Simulation summary

At the r2SCAN-L level, rutile vanadium(IV) oxide shows a magnetic moment of 0.33 μB/atom.

At the r2SCAN+rVV10 level, Fm-3m K2O(111) on Cmc21 Ag5SbS4(010) shows a work of separation of 0.36 J/m², a shortest distance across of 3.11 Å and an interface dipole of -2.84 eV.

According to DFT-r2SCAN, Au₆ZnSb (C2/m, #12) has a resistivity times mean free path along worst axis of 14.8 ×10⁻¹⁶ Ω m².

According to DFT-r2SCAN, Zn₂Cd₃SeS₄ (Cm, #8) has a lowest optical phonon at the zone centre (negative if imaginary) of 45.96 cm⁻¹, a mean electronic relative permittivity of 5.694 and a long-wavelength refractive index (mean over directions) of 2.386.